First-principles data

With DFT (r2SCAN), we obtain for AuScO₂ in R3̄m a mean Au Bader volume of 21.6 Å3, a mean Sc Bader volume of 8.4 Å3 and a mean O Bader volume of 12.6 Å3.

Calculations on Mg₂Ir₂Si in C2/c with DFT (r2SCAN) yield a mean Mg Bader volume of 6.2 Å3, a mean Ir Bader volume of 31.2 Å3 and a mean Si Bader volume of 11.0 Å3.